amorphous Se$_{0.65}$Ge$_{0.23}$In$_{0.12}$ by r2SCAN+rVV10 (remark: a learned potential made the glass) -> mass density ρ$_{m}$ 4.55 g/cc